Calculated properties

[DFT-r2SCAN] Nb3Te0.75Bi0.25 (space group Pm-3n), random alloy: alloy mixing energy E_mix = -2.8 meV/atom, interaction parameter of mixing Ω_mix = -0.059 eV per shared site, density = 9.58 g/cm^3, departure of the cell volume from Vegard's law (positive if larger) = -0.1 %
[DFT-r2SCAN] Mg2Pt5Ge (space group Pbam): mean atomic volume = 15.0 Å³ per atom
[DFT-PBEsol] Zn3S2Se (space group P3m1), biaxial ε_∥ = +3%, (0001) plane: strain perpendicular to the (0001) plane = -1.876 %
[DFT-PBEsol] NbTiMo2 (space group F-43m): bulk modulus B = 210 GPa
[DFT-r2SCAN] Mg3Ag4Ga (space group R-3m): G = 27.6 GPa, Young's modulus (Y) = 74.0 GPa, ν = 0.34, density = 6.82 g/cm^3, bulk modulus −V(∂P/∂V) = 76.9 GPa, elastic anisotropy index Aᵁ = 4.4
[DFT-PBEsol] KBaBi (space group F-43m): Δn (n_e − n_o) = 0.000
[r2SCAN+rVV10] cubic lithium chloride (100) on an orthorhombic CaPtO3(110) substrate: separation work = 0.904 J/m², shortest distance across the interface = 1.90 Å, interfacial dipole shift = 0.706 eV
[r2SCAN+rVV10] C22H34N2Ni2O20 (space group P-1): elastic constant C24 = 3.6 GPa, elastic constant C25 = 3.4 GPa, elastic constant C26 = 5.0 GPa, elastic constant C34 = -12.4 GPa, elastic constant C35 = 14.1 GPa, elastic constant C36 = -2.6 GPa
[DFT-HSE06] LiCl·H2O (space group Cmcm), interstitial H: (1+/1-) thermodynamic transition level above the valence band edge = 3.79 eV, (1+/1-) thermodynamic transition level below the conduction band edge = 3.15 eV
[r2SCAN+SOC] Li2PbCdF8 (space group Cmmm): valence-band spin splitting = 0.00 meV, valence-band linear Rashba/Dresselhaus spin-splitting coefficient = 0.00 eV Å, conduction-band spin splitting = 0.00 meV, conduction-band spin-splitting coefficient α = 0.00 eV Å
[r2SCAN+rVV10] C18H22CoN4O16 (space group P-1): V_zz(Co) = 10.1 ×10²¹ V/m², asymmetry parameter of the electric field gradient at Co = 0.96, Co quadrupolar coupling magnitude = 102 MHz, highest Co NQR frequency = 19.7 MHz
[DFT-r2SCAN] cubic indium(III) phosphide (space group F-43m), pair made of a phosphorus-site vacancy and silicon at the indium position (remark: at or just beyond a band edge in HSE06): (0/1-) thermodynamic transition level above the valence band edge = 1.09 eV
[r2SCAN+rVV10] Ac2BiO2 (space group Cmce), (112) facet: surface formation energy = 0.93 J/m²
[PET-MAD-S 1.6 (machine-learned potential)] Sr2CuO3 (distrontium copper trioxide) (space group Immm), +1% strain applied along the [001] axis: frequency of the lowest Γ-point optical mode (negative values denote imaginary frequencies) = 119.0 cm⁻¹
[DFT-r2SCAN] Sr(IO3)2 (space group P-1): bulk modulus B = 38 GPa
[DFT-r2SCAN] Ba2PdZn6Ga (space group R-3m): V_zz(Ga) = 3.19 ×10²¹ V/m², asymmetry parameter of the electric field gradient at Ga = 0.00, Ga quadrupolar coupling magnitude = 13.2 MHz, highest Ga NQR frequency = 6.59 MHz
[DFT-r2SCAN] NiAs-type nickel monotelluride (space group P63/mmc): density of states at the Fermi level with spin-orbit coupling = 0.62 per eV per atom
[DFT (LDA)] Ta2Co3Sn, slab model of the (10-10) surface, thickness: approx. 13 Å, indexing: ordered cell: work function Φ = 4.23 eV
[DFT-HSE06] amorphous La2O3, Ir on La's site, mean over sites (remark: this method missed its lab check; a learned potential made the glass): vertical transition level (0 → +1) relative to the valence band maximum = 0.93 eV, vertical transition level (0 → +1), depth below the conduction band minimum = 3.88 eV, vertical transition level (-1 → 0) relative to the valence band maximum = 1.40 eV, vertical transition level (-1 → 0), depth below the conduction band minimum = 3.42 eV, vertical transition level (-1 → -2) relative to the valence band maximum = 3.99 eV, vertical transition level (-1 → -2), depth below the conduction band minimum = 0.82 eV
[DFT-r2SCAN] TiPdGe (space group P-62m), (20-21) facet (remark: perhaps lowered by a distortion): surface formation energy = 1.62 J/m²
[r2SCAN+rVV10] Ni2RhSe6 (space group C2/m): ratio of absorption cross-section to particle volume for a small sphere suspended in water at wavelengths of 400 to 700 nm = 17 μm²/μm³, ratio of absorption cross-section to particle volume for a small sphere suspended in water at wavelengths of 700 to 1350 nm = 4.3 μm²/μm³
[DFT (LDA)] BaBiO3 (space group Pm-3m): average DOS within approximately ±0.2 eV of the Fermi level = 0.159 states/eV per atom
[DFT-r2SCAN] InAl3As2Sb2 (space group R3m), -1.5% biaxial strain in the (0001) plane: energy difference ΔE with respect to the unstrained lattice = 5.193 meV/atom, average of the two in-plane principal stresses (tension taken as positive) = -2.059 GPa
[DFT-r2SCAN] La8CuAu2 (space group C2/m): number of 5d electrons per lanthanum atom in filled states = 2.3, occupied La 5d band center relative to the Fermi level = -1.28 eV, number of 4f electrons per lanthanum atom in filled states = 0.1, occupied La 4f band center relative to the Fermi level = -1.09 eV, number of 3d electrons per copper atom in filled states = 9.7, occupied Cu 3d band center relative to the Fermi level = -3.06 eV
[r2SCAN+rVV10] C7H8O9PbS (space group P-1): E_f = -0.83 eV per atom
[r2SCAN+rVV10] TlOsOCl4 (space group C2/m): in-plane electron mass = 2.2 m_e, electron effective mass for density of states calculations = 3.0 m_e, 300 K effective density of conduction-band states N_C = 1.3e+20 per cm³, E(next same-spin CB) − E(lowest CB) = 0.71 eV, effective mass of a hole (m*_h) = 0.60 m_e, m_h* (∥ layers) = 0.41 m_e
[r2SCAN+SOC] Y3ScTe6 (space group R-3): r²SCAN energy gap with spin-orbit interaction = 1.41 eV
[r2SCAN+D3(BJ)] LuHfSbO6 (space group P312): low-frequency dielectric constant = 15.0
[r2SCAN+U+rVV10] Fr2MnI6 (space group Fm-3m): V_zz(Fr) = 0.00 ×10²¹ V/m², V_zz(Mn) = 0.00 ×10²¹ V/m², V_zz(I) = 48.8 ×10²¹ V/m², asymmetry parameter of the electric field gradient at I = 0.00, I quadrupolar coupling magnitude = 812 MHz, highest I NQR frequency = 244 MHz
[DFT-r2SCAN] Mn2RhIr9 (space group P4/mmm): size of the spin moment per manganese atom with spin-orbit interaction included = 3.41 μB
[r2SCAN+D4] SrFe12O19 (space group P63/mmc) (remark: the highest polar mode's): frequency of the q = 0 transverse optical mode = 670 cm⁻¹
[DFT-PBEsol] NbAl (space group P21/m): average DOS within approximately ±0.2 eV of the Fermi level = 0.574 states/eV per atom, average Fermi velocity = 3.929 10⁵ m/s, modulus of rigidity (Hill average) = 63.08 GPa, VRH Young's modulus = 166.2 GPa, Poisson's ratio ν_H in the Hill approximation = 0.317, v_L (polycrystal) = 6.238 km s⁻¹